RbHTe (P$\bar{3}$m1) / r²SCAN / conventional cell volume: 216.8 Å³ / number of atoms in the cell: 6
Ti$_{2}$SiN (P6$_{3}$/mmc) / r2SCAN-L / cell volume V (Z = 2): 98.27 Å³ / volume per atom: 12.28 Å³
SrPtBi (Pnma) / r²SCAN / conventional cell volume (Z = 4): 312.7 Å³
InCdY$_{2}$ (Fm$\bar{3}$m) / r²SCAN / cell volume (Z = 4): 419.8 Å³ / volume per atom: 26.24 Å³
ZnLiRuZr$_{3}$ (I4/mmm) / PET-OMAD-S (machine-learned potential) / unit cell volume: 421.2 Å³ / number of atoms in the cell: 24
BaO (P63mc) / LDA / unit cell volume (8 atoms): 181.8 Å³ / volume per atom: 22.73 Å³
Na$_{3}$BF$_{6}$ (C2/m) / r²SCAN / volume of the unit cell (40 atoms): 515.6 Å³
In$_{2}$PI (R3m) / PET-OMAD-S+D3(BJ) (machine-learned potential) / unit cell volume (hexagonal axes): 372.6 Å³ / number of formula units Z: 3
GaAl5N6 (R3) / GGA-PBE / unit cell volume (hexagonal axes, 36 atoms): 389.4 Å³
InY6Li (P-6m2) / PET-MAD-S 1.6 (machine-learned potential) / cell volume V: 232.0 Å³ / number of formula units Z: 1
W$_{5}$NbTa$_{2}$ (Fmm2) / PET-OMAD-S (machine-learned potential) / cell volume V (32 atoms): 522.0 Å³ / volume per atom: 16.31 Å³
Al2NP (P3m1) / GGA-PBEsol / unit cell volume (4 atoms): 59.75 Å³
BeNaSb (P4/nmm) / HSE06 / volume of the conventional unit cell (6 atoms): 127.7 Å³
TaO (Pm-3m) / GGA-PBEsol / cell volume V: 73.58 Å³ / number of atoms in the cell: 6
B$_{8}$N$_{6}$PAs (Pmm2) / GFN1-xTB (tight binding) / unit-cell volume (Z = 1): 162.1 Å³
Ga$_{2}$TiMg (P4/mmm) / r²SCAN / volume of the conventional unit cell: 64.72 Å³ / number of atoms in the cell: 4
zinc-blende FeN (F-43m) / GGA-PBEsol / cell volume (Z = 4): 72.78 Å³ / volume per atom: 9.097 Å³
Ag (R$\bar{3}$m) / r²SCAN / conventional cell volume (hexagonal axes): 155.7 Å³ / number of atoms in the cell: 9
Mn2TlAsS (I4mm) / r²SCAN / unit cell volume (10 atoms): 231.3 Å³
ZrSi$_{3}$CGe$_{3}$ (Pmm2) / PET-OMat-S (machine-learned potential) / unit cell volume: 160.5 Å³ / number of atoms in the cell: 8
AgCu$_{2}$Sr$_{2}$ (Immm) / r²SCAN / cell volume (Z = 2): 239.6 Å³
P$_{4}$S$_{14}$ (P$\bar{1}$) / r2SCAN+D4 / volume of the unit cell: 453.1 Å³ / number of formula units Z: 1 / volume per atom: 25.17 Å³
ZnNaSb (P4/nmm) / r2SCAN+rVV10 / unit-cell volume: 142.9 Å³ / number of formula units Z: 2
Sn$_{4}$GeC$_{3}$ (Cm) / PET-OMAD-S (machine-learned potential) / volume of the unit cell: 299.7 Å³ / number of formula units Z: 2